Calculated properties

| Formula | Space group | Functional | Result |
|---|---|---|---|
| ZrNb3Si4 | Pm | LAK | unit cell volume (8 atoms) 130.9 Å³; volume per atom 16.36 Å³ |
| CaPu2S6Tl3 | C2/m, no. 12 | r2SCAN+rVV10 | conventional cell volume 632.9 Å³; number of atoms in the cell 24 |
| Ag3Y2 | I4/mmm, no. 139 | PET-MAD-S 1.6 (machine-learned potential) | unit cell volume (Z = 2) 223.9 Å³ |
| CN2Ta6 | P312, no. 149 | PBEsol | cell volume V (Z = 1) 119.3 Å³ |
| AlGa2B6 | R-3m | r2SCAN | volume of the conventional unit cell (hexagonal axes, 27 atoms) 244.5 Å³ |
| In2BiSbSe4Te2 | Cm | r2SCAN+D3(BJ) | volume of the unit cell (Z = 2) 571.8 Å³ |
| AuInPd2 | P4/mmm, no. 123 | HSE06 | volume of the conventional unit cell (4 atoms) 66.56 Å³ |
| AlBa2Zn | R3m, no. 160 | r2SCAN | unit cell volume (hexagonal axes, Z = 3) 493.2 Å³ |
| α-BiB3O6 | C2 | LAK | cell volume V (Z = 2) 229.8 Å³ |
| CGeSi2 | P3m1, no. 156 | PBEsol | volume of the unit cell (Z = 2) 120.3 Å³ |
| O2PbTeTi | P4/mmm, no. 123 | PBE | unit cell volume 94.60 Å³; number of formula units Z 1 |
| O2RbSc | P6_3/mmc, no. 194 | r2SCAN | unit cell volume 117.0 Å³; number of atoms in the cell 8 |
| BPbSc3 | Pm-3m, no. 221 | LDA | volume of the conventional unit cell (Z = 1) 95.83 Å³; volume per atom 19.17 Å³ |
| NaSrAs | F-43m | HSE06 | cell volume V 374.0 Å³; number of formula units Z 4 |
| GaNi2Y2 | Immm, no. 71 | PBEsol | cell volume V 178.3 Å³; number of formula units Z 2; volume per atom 17.83 Å³ |
| BrGeI | Pmmn, no. 59 | rev-vdW-DF2 | unit cell volume 197.3 Å³; number of atoms in the cell 6; volume per atom 32.88 Å³ |
| Ga2Al2PAs3 | R3m | BEEF-vdW | unit cell volume (hexagonal axes) 554.8 Å³; number of atoms in the cell 24 |
| Be2GeN4Si | I-4, no. 82 | r2SCAN | unit cell volume (16 atoms) 140.0 Å³; volume per atom 8.750 Å³ |
| Cr3Si-type AlNb3 | - | SevenNet-l3i5 (machine-learned potential) | cell volume V 141.6 Å³; number of atoms in the cell 8 |
| CaPtGe | Pnma | r2SCAN | cell volume V 235.3 Å³; number of formula units Z 4 |
| AlGaO3 | Cmcm, no. 63 | PBEsol | unit-cell volume (Z = 4) 175.9 Å³ |
| 3C-IrO3Sr | - | PBE | unit cell volume 251.8 Å³; number of formula units Z 4 |
| cubic BiLi3 | - | HSEsol | unit cell volume (16 atoms) 291.2 Å³ |
| AlB5P6 | Amm2, no. 38 | PBE+D3(BJ) | volume of the conventional unit cell (Z = 2) 390.9 Å³ |